First-principles data

When cubic K₂SnBr₆ (Fm3̄m, #225) is calculated with r2SCAN, the unit cell volume is 1203 Å³ and the number of formula units Z is 4.